Calculated properties

| Compound | Space group | Case | observed | Functional | Remark | Result |
|---|---|---|---|---|---|---|
| monoclinic copper(II) niobate (CuNb2O6) | - | - | - | r²SCAN | - | isochoric molar heat capacity at 50 K 20.7 J/(mol K); isochoric molar heat capacity at 100 K 65.7 J/(mol K); isochoric molar heat capacity at 200 K 133.2 J/(mol K); isochoric molar heat capacity at 298 K 169.2 J/(mol K); isochoric molar heat capacity at 600 K 207.0 J/(mol K); isochoric molar heat capacity at 1000 K 217.8 J/(mol K) |
| ZrV2N | P4/nmm | - | - | PBEsol+DMFT | - | electronic specific-heat coefficient γ 10.912 mJ/(mol K²) |
| Ba₂Nb₅O₉ | #123 | - | - | r²SCAN | - | E_above_hull 0.0 meV/atom; cohesion energy 6.68 eV per atom; DOS at the Fermi level 0.14 per eV per atom; band-structure Sommerfeld coefficient γ_band 5.4 mJ/(mol K²); density 6.86 g/cm^3 |
| CaPdGa₂Ge | #107 | - | - | r²SCAN | - | E_above_hull 0.0 meV/atom; cohesion energy 3.79 eV per atom; DOS at the Fermi level 0.29 per eV per atom; band-structure Sommerfeld coefficient γ_band 3.45 mJ/(mol K²); density 6.24 g/cm^3 |
| Ca₂RhP | #160 | - | - | r²SCAN+rVV10 | - | E_above_hull 124 meV/atom; cohesion energy 4.32 eV per atom; DOS at the Fermi level 0.61 per eV per atom; band-structure Sommerfeld coefficient γ_band 5.72 mJ/(mol K²); density 3.36 g/cm^3 |
| Ta₄N₅ | #87 | - | - | r²SCAN | - | S_vib(50 K) 15.3 J/(mol K); S_vib(100 K) 54.0 J/(mol K); S_vib(200 K) 125.1 J/(mol K); S_vib(298 K) 184.5 J/(mol K); S_vib(600 K) 316.8 J/(mol K); S_vib(1000 K) 425.7 J/(mol K) |
| ZnGeF4 | P-1 | - | - | r²SCAN+rVV10 | - | isochoric molar heat capacity at 50 K 33.0 J/(mol K); isochoric molar heat capacity at 100 K 71.4 J/(mol K); isochoric molar heat capacity at 200 K 113.4 J/(mol K); isochoric molar heat capacity at 298 K 130.2 J/(mol K); isochoric molar heat capacity at 600 K 144.0 J/(mol K); isochoric molar heat capacity at 1000 K 147.6 J/(mol K) |
| K₈SrTe₆ | #121 | - | - | r²SCAN+rVV10 | - | E_above_hull 17 meV/atom; cohesion energy 2.89 eV per atom; DOS at the Fermi level 0.26 per eV per atom; band-structure Sommerfeld coefficient γ_band 9.2 mJ/(mol K²); density 3.46 g/cm^3; E_form (SOC) -1.258 eV per atom |
| La₆As₂PTe₃ | #12 | - | - | r²SCAN+rVV10 | - | E_above_hull 0.0 meV/atom; cohesion energy 5.45 eV per atom; DOS at the Fermi level 0.43 per eV per atom; band-structure Sommerfeld coefficient γ_band 12.1 mJ/(mol K²); density 6.20 g/cm^3; E_form (SOC) -1.907 eV per atom |
| CaYSbO | #129 | - | - | r²SCAN | - | E_above_hull 75 meV/atom; cohesion energy 5.20 eV per atom; DOS at the Fermi level 0.10 per eV per atom; band-structure Sommerfeld coefficient γ_band 0.92 mJ/(mol K²); density 4.92 g/cm^3; E_form (SOC) -2.299 eV per atom |
| Sr2Zn3Al5 | P-4m2 | - | - | r²SCAN | - | E_above_hull 42 meV/atom; cohesion energy 2.88 eV per atom; DOS at the Fermi level 0.33 per eV per atom; band-structure Sommerfeld coefficient γ_band 7.8 mJ/(mol K²); density 4.00 g/cm^3 |
| PtN2Se2 | C2/m | - | - | r²SCAN+rVV10 | - | S_vib(50 K) 29.0 J/(mol K); S_vib(100 K) 74.5 J/(mol K); S_vib(200 K) 141.0 J/(mol K); S_vib(298 K) 185.0 J/(mol K); S_vib(600 K) 264.5 J/(mol K); S_vib(1000 K) 324.5 J/(mol K) |
| melt-quenched amorphous HfO₂–Y₂O₃ (70.1 mol% HfO₂, 29.9 mol% Y₂O₃) | - | - | - | r²SCAN+rVV10 | a learned potential made the glass | vibrational entropy S_vib at 300 K 2.53 k_B per atom; zero-point vibrational energy (ZPVE) 63.5 meV/atom |
| Hf4Ta2Zn3C3 | C2/c | - | - | r²SCAN | - | E_above_hull 67 meV/atom; cohesion energy 6.32 eV per atom; DOS at the Fermi level 0.34 per eV per atom; band-structure Sommerfeld coefficient γ_band 9.6 mJ/(mol K²); density 11.7 g/cm^3; E_form (SOC) -0.607 eV per atom |
| moly disilicide (MoSi2) | #123 | in the unit cell of FeSi₂ | unstrained MoSi2 (I4/mmm): Sommerfeld coefficient 0.57 mJ/(mol K²) (low-temperature specific heat) | PBEsol+DMFT | - | electronic specific-heat coefficient γ 5.331 mJ/(mol K²) |
| layered LiCrO2 | R-3m | - | - | harmonic phonons (r²SCAN+U, with PBEsol+U's Born charges) | - | wavenumber of the largest imaginary mode at the r²SCAN+U level (written as negative, 0 if absent) 0 1/cm; highest r2SCAN+U phonon frequency 692 1/cm; ⟨ωph⟩ (r2SCAN+U) 401 1/cm; ω_upper/ω_lower of the lowest-lying phonon gap (r2SCAN+U, 1 if none) 1; phonon zero-point energy EZP from r2SCAN with a Hubbard U correction 74.6 meV/atom; vibrational entropy at 298 K (r2SCAN+U) 56.4 J/(mol K) |